Calculated properties

ordered Ti<sub>2</sub>Ga<sub>0.5</sub>Al<sub>0.5</sub> (space group P4/mmm) was studied in DFT-r2SCAN, where its CIELAB lightness L* equals 79, its CIE a* equals 1, its b* coordinate in CIELAB colour space equals 1 and its C*<sub>ab</sub> equals 1.

Within DFT-r2SCAN, Sc3Ni2Zn3 (space group P-62m) is found to have a CIELAB lightness L* of 79, a CIE a* of 2, a b* coordinate in CIELAB colour space of 2 and a C*<sub>ab</sub> of 3.

TiRhPdGe (space group I-4m2) was studied in DFT-r2SCAN, where its CIELAB lightness L* equals 78, its CIE a* equals -2, its b* coordinate in CIELAB colour space equals 1 and its C*<sub>ab</sub> equals 2.

Within r2SCAN+rVV10, ZnInSnSe<sub>4</sub> (space group Imma) is found to have a CIELAB lightness L* of 61, a CIE a* of 0.00, a b* coordinate in CIELAB colour space of -6 and a C*<sub>ab</sub> of 6.

Au<sub>4</sub>SnSb<sub>3</sub> (space group Imm2) was studied in DFT-r2SCAN, where its CIELAB lightness L* equals 87, its CIE a* equals 0.00, its b* coordinate in CIELAB colour space equals 5 and its C*<sub>ab</sub> equals 5.

Within DFT-r2SCAN, Fe<sub>4</sub>Ir<sub>2</sub>InSi (space group P-4m2) is found to have a CIELAB lightness L* of 79, a CIE a* of 1, a b* coordinate in CIELAB colour space of 7 and a C*<sub>ab</sub> of 7.

Within DFT-r2SCAN, Sr<sub>2</sub>RhZn<sub>3</sub>Sn<sub>4</sub> (space group P-4m2) is found to have a CIELAB lightness L* of 80, a CIE a* of -6, a b* coordinate in CIELAB colour space of 5 and a C*<sub>ab</sub> of 8.

CaPdAu<sub>2</sub>Ga<sub>4</sub> (space group R-3m) was studied in DFT-r2SCAN, where its CIELAB lightness L* equals 89, its CIE a* equals -3, its b* coordinate in CIELAB colour space equals 2 and its C*<sub>ab</sub> equals 3.